First-principles data

We ran DFT (r2SCAN) on the F–H complex (F_O–H_i) in bixbyite yttrium sesquioxide and found that its complex binding energy (F_O^{•} + H_i^{•} ⇌ (F_O-H_i)^{••}, isolated defects minus complex) is -0.26 eV, its complex binding energy (F_O^{•} + H_i′ ⇌ (F_O-H_i)^{×}, isolated defects minus complex) is 0.41 eV, its complex binding energy (F_O^{×} + H_i′ ⇌ (F_O-H_i)′, isolated defects minus complex) is 0.17 eV and its complex binding energy (F_O′ + H_i′ ⇌ (F_O-H_i)′′, isolated defects minus complex) is -0.29 eV.
We ran PBE0 on the Sc–Sr complex (Sc_Hf–Sr_Hf) in ordered Hf0.5Zr0.5O2 (#7) (atomically ordered alloy) (remark: the host may rearrange around Sc_Hf–Sr_Hf(+2); the host may rearrange around Sr_Hf(+2)) and found that its complex binding energy (Sc_Hf^{×} + Sr_Hf^{••} ⇌ (Sc_Hf-Sr_Hf)^{••}, isolated defects minus complex) is 0.49 eV.
When the Li–H complex (Li_Be–H_i) in wurtzite beryllium monoxide (#186) is calculated with hybrid DFT (HSE06), the complex binding energy (Fermi level at the valence band maximum, isolated defects minus complex) is 0.31 eV, the complex binding energy (Fermi level in the middle of the gap, isolated defects minus complex) is 1.16 eV, the complex binding energy (Fermi level at the conduction band minimum, isolated defects minus complex) is -0.44 eV and the complex binding energy (neutral defects, isolated defects minus complex) is 6.52 eV.
When the Al–Be complex (Al_B–Be_B) in h-boron nitride (#194) is calculated with hybrid DFT (HSE06), the complex binding energy (Fermi level at the valence band maximum, isolated defects minus complex) is 0.67 eV, the complex binding energy (Fermi level in the middle of the gap, isolated defects minus complex) is 0.05 eV and the complex binding energy (neutral defects, isolated defects minus complex) is 0.59 eV.
We ran PBE0 on the La–N complex (La_Zr–N_O) in m-zirconium(IV) oxide (remark: the host may rearrange around La_Zr–N_O(+4)) and found that its complex binding energy (La_Zr′ + N_O^{•••••} ⇌ (La_Zr-N_O)^{••••}, isolated defects minus complex) is 1.36 eV.
We ran hybrid DFT (HSE06) on the Sn–Sn complex (Sn_C–Sn_C) in diamond (carbon) (remark: Sn_C–Sn_C(+2) may not be converged) and found that its complex binding energy (Fermi level at the valence band maximum, isolated defects minus complex) is -1.38 eV.
We ran hybrid DFT (HSE06) on the Si–O complex (Si_Hf–O_i) in monoclinic hafnium(IV) oxide and found that its complex binding energy (Fermi level at the host's own trapped hole's level, isolated defects minus complex) is 0.25 eV, its complex binding energy (Fermi level in the middle of the gap, isolated defects minus complex) is 0.96 eV and its complex binding energy (neutral defects, isolated defects minus complex) is 0.96 eV.
When the Ge–Mg complex (Ge_Si–Mg_Si) in β-trisilicon tetranitride is calculated with PBE0 (remark: Ge_Si–Mg_Si(-4) has rearranged away from the named sites; some electrons of Ge_Si–Mg_Si(-4) may be the host's own; Ge_Si–Mg_Si(-4) may not be converged), the complex binding energy (Ge_Si′′ + Mg_Si′′ ⇌ (Ge_Si-Mg_Si)′′′′, isolated defects minus complex) is -1.33 eV.
When the Ga–H complex (Ga_Si–H_i) in alpha-quartz silicon(IV) oxide (#154) is calculated with hybrid DFT (HSE06), the complex binding energy (Fermi level at the valence band maximum, isolated defects minus complex) is 0.57 eV, the complex binding energy (Fermi level in the middle of the gap, isolated defects minus complex) is 1.89 eV, the complex binding energy (Fermi level at the conduction band minimum, isolated defects minus complex) is -0.94 eV and the complex binding energy (neutral defects, isolated defects minus complex) is 6.08 eV.
When the Si–vacancy complex (Si_As–Va_Ga) in zinc-blende gallium monoarsenide (#216) is calculated with hybrid DFT (HSE06) (remark: Si_As–v_Ga can rearrange into a lower defect; v_Ga can rearrange into a lower defect), the complex binding energy (Fermi level in the middle of the gap, isolated defects minus complex) is 0.15 eV and the complex binding energy (Fermi level at the conduction band minimum, isolated defects minus complex) is -0.96 eV.
When Ga on In's site next to interstitial F in bixbyite In2O3 (Ia-3) is calculated with PBE0 (remark: Ga_In–F_i(+2) can rearrange into a lower defect; Ga_In–F_i can rearrange into a lower defect; F_i(+1) can rearrange into a lower defect; F_i can rearrange into a lower defect), the complex binding energy (Ga_In^{•} + F_i^{•} ⇌ (Ga_In-F_i)^{••}, isolated defects minus complex) is 0.41 eV.
We ran hybrid DFT (HSE06) on the C–C complex (C_Si–C_Si) in 3C-carborundum and found that its complex binding energy (C_Si^{×} + C_Si^{×} + 2 h⁺ ⇌ (C_Si-C_Si)^{••}, isolated defects minus complex) is 0.41 eV, its complex binding energy (C_Si^{×} + C_Si^{×} + h⁺ ⇌ (C_Si-C_Si)^{•}, isolated defects minus complex) is 0.19 eV and its complex binding energy (C_Si^{×} + C_Si^{×} ⇌ (C_Si-C_Si)^{×}, isolated defects minus complex) is -0.06 eV.
We ran hybrid DFT (HSE06) on the Ga–vacancy complex (Ga_Zn–Va_O) in B4 zinc monoxide and found that its complex binding energy (Fermi level at the valence band maximum, isolated defects minus complex) is -1.14 eV, its complex binding energy (Fermi level in the middle of the gap, isolated defects minus complex) is -1.14 eV, its complex binding energy (Fermi level at the conduction band minimum, isolated defects minus complex) is -0.41 eV and its complex binding energy (neutral defects, isolated defects minus complex) is -0.41 eV.
We ran hybrid DFT (HSE06) on the In–Sn complex (In_Ga–Sn_Ga) in hexagonal gallium mononitride and found that its complex binding energy (In_Ga^{×} + Sn_Ga^{•} ⇌ (In_Ga-Sn_Ga)^{•}, isolated defects minus complex) is -0.03 eV.
We ran hybrid DFT (HSE06) on the In–Si complex (In_Ga–Si_Ga) in monoclinic gallium sesquioxide and found that its complex binding energy (In_Ga^{×} + Si_Ga^{•} ⇌ (In_Ga-Si_Ga)^{•}, isolated defects minus complex) is 0.08 eV.
We ran PBE0 on the F–vacancy complex (F_O–Va_O) in alpha-aluminum(III) oxide (#167) and found that its complex binding energy (F_O^{•} + Va_O^{••} ⇌ (F_O-Va_O)^{•••}, isolated defects minus complex) is -0.63 eV, its complex binding energy (F_O^{•} + Va_O^{•} ⇌ (F_O-Va_O)^{••}, isolated defects minus complex) is -0.39 eV, its complex binding energy (F_O^{•} + Va_O^{×} ⇌ (F_O-Va_O)^{•}, isolated defects minus complex) is 0.05 eV, its complex binding energy (F_O^{•} + Va_O′ ⇌ (F_O-Va_O)^{×}, isolated defects minus complex) is 1.27 eV and its complex binding energy (F_O′ + Va_O^{×} ⇌ (F_O-Va_O)′, isolated defects minus complex) is 1.32 eV.
When As on Te's site next to Cl on Te's site in zinc-blende CdTe (F-43m) is calculated with hybrid DFT (HSE06), the complex binding energy (As_Te′ + Cl_Te^{•} ⇌ (As_Te-Cl_Te)^{×}, isolated defects minus complex) is 0.38 eV.
When a vacancy of O next to a vacancy of O in HfSiO4 (I41/amd) is calculated with DFT (r2SCAN), the complex binding energy (Va_O′′ + Va_O′′ ⇌ (Va_O-Va_O)′′′′, isolated defects minus complex) is -0.06 eV.
We ran PBE0 on the Al–O complex (Al_Si–O_N) in sinoite (disilicon dinitride oxide) and found that its complex binding energy (Al_Si^{×} + O_N^{•} ⇌ (Al_Si-O_N)^{•}, isolated defects minus complex) is 0.82 eV and its complex binding energy (Al_Si′ + O_N^{•} ⇌ (Al_Si-O_N)^{×}, isolated defects minus complex) is 1.55 eV.
We ran DFT (r2SCAN) on a germanium–oxygen divacancy (Va_Ge–Va_O) in quartz-type germanium(IV) oxide (remark: v_Ge–v_O can rearrange into a lower defect; v_Ge can rearrange into a lower defect) and found that its complex binding energy (Va_Ge^{×} + Va_O^{•} ⇌ (Va_Ge-Va_O)^{•}, isolated defects minus complex) is 4.01 eV and its complex binding energy (Va_Ge′′ + Va_O^{×} ⇌ (Va_Ge-Va_O)′′, isolated defects minus complex) is 3.17 eV.
We ran hybrid DFT (HSE06) on the Mg–Mg complex (Mg_Sc–Mg_Sc) in cubic scandium sesquioxide (#206) and found that its complex binding energy (Mg_Sc^{×} + Mg_Sc^{×} ⇌ (Mg_Sc-Mg_Sc)^{×}, isolated defects minus complex) is 0.98 eV and its complex binding energy (Mg_Sc′ + Mg_Sc′ ⇌ (Mg_Sc-Mg_Sc)′′, isolated defects minus complex) is -0.35 eV.
When the vacancy–H complex (Va_Sn–H_i) in rutile tin(IV) oxide is calculated with hybrid DFT (HSE06) (remark: v_Sn–H_i can rearrange into a lower defect; v_Sn can rearrange into a lower defect), the complex binding energy (Va_Sn′′′ + H_i^{•} ⇌ (Va_Sn-H_i)′′, isolated defects minus complex) is 3.05 eV.
We ran PBE0 on the B–N complex (B_Mg–N_O) in B1 magnesium monoxide (remark: B_Mg–N_O(+4) has rearranged away from the named sites; B_Mg–N_O(+4) may not be converged) and found that its complex binding energy (B_Mg^{•} + N_O^{•••} ⇌ (B_Mg-N_O)^{••••}, isolated defects minus complex) is 3.42 eV.
We ran DFT (r2SCAN) on Cl on S's site next to W on Mo's site in 2H-MoS2 (P63/mmc) and found that its complex binding energy (Cl_S^{•} + W_Mo^{×} ⇌ (Cl_S-W_Mo)^{•}, isolated defects minus complex) is -0.05 eV and its complex binding energy (Cl_S^{×} + W_Mo^{×} ⇌ (Cl_S-W_Mo)^{×}, isolated defects minus complex) is -0.08 eV.